First-principles data

| Formula | Space group | Theory | Cell volume (8 atoms) [Å³] |
|---|---|---|---|
| cubic ordered V<sub>3</sub>Ge<sub>0.5</sub>Si<sub>0.5</sub> | Pm-3, No. 200 | DFT (r2SCAN) | 104.2 |